crystal	symmetry	functional	result
Ni2Ba2RbF9	R3m	r2SCAN+U	volume of the unit cell (hexagonal axes) 607.3 Å³; number of formula units Z 3
B1 ScN	-	SCAN	volume of the unit cell (8 atoms) 90.77 Å³
Ru5Si3	Pbam	r2SCAN	volume of the unit cell 205.8 Å³; number of atoms in the cell 16; volume per atom 12.86 Å³
SnOHBr	P42/nmc	r2SCAN+rVV10	volume of the unit cell 683.5 Å³; number of atoms in the cell 32
Sn4CuPd3	P-3m1	PBE	volume of the unit cell (8 atoms) 162.6 Å³
Sn2LaLi	Cmcm	r2SCAN+rVV10	volume of the unit cell 398.7 Å³; number of atoms in the cell 16
In3P2As	P-4m2	PBEsol	volume of the unit cell 315.4 Å³; number of atoms in the cell 12
BiZr3	I-4	r2SCAN	volume of the unit cell 773.1 Å³; number of formula units Z 8
stannite SnMnCu2S4	-	PBEsol	volume of the unit cell (Z = 2) 313.7 Å³
SrPdCd4	F-43m	HISS+SOC	volume of the unit cell 541.9 Å³; number of formula units Z 4
VRbF6	Fm-3m	PBE	volume of the unit cell (32 atoms) 807.0 Å³; volume per atom 25.22 Å³
Fe2Be3B	R-3m	r2SCAN	volume of the unit cell (hexagonal axes, Z = 3) 145.4 Å³
TiTaSi2	P2/m	PET-MAD-S 1.6 (machine-learned potential)	volume of the unit cell 61.00 Å³; number of atoms in the cell 4
NiMgGe2	Cmcm	r2SCAN	volume of the unit cell (Z = 4) 262.5 Å³
CrW2V	Fm-3m	r2SCAN	volume of the unit cell 224.2 Å³; number of formula units Z 4; volume per atom 14.01 Å³
Au3SrBa7	Cm	r2SCAN+rVV10	volume of the unit cell 1119 Å³; number of atoms in the cell 22